r²SCAN+rVV10 predicts that monoclinic palladium rhodium selenide PdRh3Se8 (space group C2/m) has an interband part of Im ε(ω) at a photon energy of 3 eV of 14 and an interband part of Im ε(ω) at a photon energy of 5 eV of 5.5.